Computed values

Crystal & Space group & Theory & Convex hull distance ΔE$_{hull}$ [meV atom⁻¹] & Total DOS at the Fermi energy [per eV per atom] & Bare electronic specific heat coefficient γ [mJ/(mol K²)] & Volumetric mass density [g/cm3] \\
\hline
LaZnNiFeO$_6$ & Cm, #8 & r²SCAN+U & 132 & 0.04 & 1.0 & 6.48 \\